Simulation summary

DFT (r2SCAN) run on AcHF₄ [Cmcm, no. 63] finished: CBM effective mass = 0.59 mₑ
SevenNet-0 (machine-learned potential) run on RbK3Ga4H4 [Pm] finished: E_f = -0.24 eV atom⁻¹
DFT (r2SCAN) run on Pd₂BaP₂ [I4/mmm, no. 139] finished: average volume per atom = 19.0 A^3/atom
HSE06+D3(BJ) run on TaHf₂Se₆ [R3̄, no. 148], (0001) biaxial strain, ε = -0.8% finished: DOS within ~0.2 eV of E_F = 0.306 states/eV per atom